ordered LiTa0.5Nb0.5O3 (R3) was studied in DFT (r2SCAN), where its Frohlich parameter (hole) equals 3.6 and its Fröhlich coupling constant αe equals 3.9.